When hcp yttrium (P6₃/mmc, hexagonal) is calculated with HSE06+D3, the ΘD is 273 K. As measured, it has a Debye temperature of 258 K (α, 0 K, from elastic constants).
We ran r²SCAN0 on rock-salt rubidium chloride and found that its ΘD is 176 K. In the lab, RbCl (Fm-3m) shows a Debye temperature of 165 K (calorimetric, limit T to 0 K).
We ran HSEsol on muriate of potash and found that its ΘD is 240 K. Measurements on it find a Debye temperature of 227 K (from elastic constants at ordinary temperatures).